Calculated properties

PET-MAD-S 1.6+D3(BJ) (machine-learned potential) predicts that AsS3F (Pc) has a conventional cell volume of 238.1 Å³ and a number of atoms in the cell of 10.

DFT (PBEsol) gives Au2ZnGeS4 (Pmn2_1) a cell volume V (Z = 2) of 330.4 Å³.

DFT (PBE) predicts that TaMo2 (I4/mmm) has a cell volume of 99.12 Å³, a number of atoms in the cell of 6 and a volume per atom of 16.52 Å³.

SevenNet-0+D3(BJ) (machine-learned potential) predicts that SiHF3 (Cmc21) has a conventional cell volume of 325.8 Å³ and a number of formula units Z of 4.